tetragonal ThAu$_2$Si$_2$ in I4/mmm / r2SCAN + SOC (remark: The undoped crystal's own electrons and holes change the coefficient by 10 μV/K or more up to 10²¹ per cm³ at 300 K, up to 10²¹ at 600 K and up to 10²¹ at 900 K, and the second set's often at heavier doping and lower temperature too. Those values, of which some even have their sign reversed, hang on the overlap, and on giving electrons and holes the same relaxation time. r2SCAN can close a real gap) / Seebeck coefficient S (undoped, DOS scattering, 300 K): -5 uV/K / Seebeck coefficient S (undoped, DOS scattering, 600 K): -4 uV/K / Seebeck coefficient S (undoped, DOS scattering, 900 K): 3 uV/K
monoclinic Y$_2$Sc$_2$SeS$_3$ in Pm / r²SCAN / density: 4.518 g/cm3 / ⟨d$_{NN}$⟩: 2.648 Å / lattice constant a: 6.533 Å / unit-cell edge length b: 3.758 Å / lattice parameter c: 6.980 Å / β (conventional cell): 108.2 degrees
rhombohedral RbTlSe in R3m / GGA-PBEsol / mean atomic volume: 36.0 Å³ per atom
tetragonal Ta$_4$CuSi in I422 / r²SCAN (remark: metallic, and in good metals electrons carry most of the heat) / Pugh ratio (K/G): 1.59 / longitudinal sound velocity: 5.40 km s⁻¹ / transverse sound velocity: 3.16 km s⁻¹ / Debye-averaged speed of sound: 3.50 km s⁻¹ / θ$_{Debye}$: 414 K / κ$_{min}$: 1.0 W/m·K
VCl3 in R-3 / TPSS / maximum local spin moment: 1.812 Bohr magnetons
film of hexagonal Zr(0001) on tetragonal CdSnAs$_2$(110) / r2SCAN+rVV10 with HSE06 band edges (remark: this method failed a lab check: a barrier's change between two metals on one substrate) / φ$_{Bn}$: -0.49 eV / φ$_{Bp}$: 0.68 eV
monoclinic MnSO$_3$·3H$_2$O in P2$_1$/c / r2SCAN+U+rVV10 and HSE06 / frequency of the most intense IR-active phonon: 3273 cm-1 / maximum IR mode intensity: 1947 km/mol / infrared intensity sum: 13764 km/mol / wavenumber of the highest-lying longitudinal polar phonon: 3518 cm-1
CaCu3Pt4O12 in Im-3 / HSE / max. abs. magnetic moment per Cu atom (within atomic spheres): 0.72 Bohr magnetons
trigonal SrZrWO$_6$ in P-31c / r²SCAN / strontium electric field gradient (V$_{zz}$): -1.23 ×10²¹ V/m² / asymmetry parameter of the electric field gradient at Sr: 0.00 / absolute value of eQV_zz/h at the strontium nucleus: 9.09 MHz / Sr NQR frequency ν$_{NQR}$ (highest line): 1.52 MHz / zirconium electric field gradient (V$_{zz}$): 4.03 ×10²¹ V/m² / asymmetry parameter of the electric field gradient at Zr: 0.00
cubic Pt(111)/rhombohedral CaCO$_3$(10-14) interface / r2SCAN+rVV10 / shortest distance across the interface: 2.27 Å / dipole-induced potential shift at the interface: 1.55 eV
rhombohedral SnGeSi$_8$ in R3m / HSE12 / calculated minimum vertical band gap: 1.230 eV
hexagonal Cs$_3$Al$_2$F$_9$ in P6$_3$/mmc / r²SCAN / hole eff. mass (ab plane): 9.2 mₑ
triclinic MnP$_3$O$_9$ (manganese(III) metaphosphate) in P-1 / r2SCAN+U shifted to the HSE06 gap / RI at 589 nm (30° from the c axis): 1.64 / 589 nm refractive index along an indicatrix axis inclined at 27° to a: 1.67 / refractive index n at 41° from [010] (λ = 589 nm): 1.77
rhombohedral K$_3$B$_6$O$_{10}$Br in R3m, Si at the B position, 9b (0.25, 0.75, 0.34) / HSE / transition level (-1/+1) above E$_v$: 5.06 eV / transition level (-1/+1) below E$_c$: 1.59 eV
Ga3AlSbAs3 in Pmm2 / PET-OMAD-S (machine-learned potential) / frequency of the lowest Γ-point optical mode (negative values denote imaginary frequencies): 62.51 cm-1 / direction-averaged lattice contribution to the thermal conductivity at 300 K: 20.39 W/m·K / isotopically pure lattice thermal conductivity κ$_{pure}$ at 300 K, averaged over x, y and z: 20.68 W/m·K
monoclinic BaCu$_3$Si$_2$ in C2/m / r²SCAN / ρλ product along the least favorable axis: 36.1 ×10⁻¹⁶ Ω m²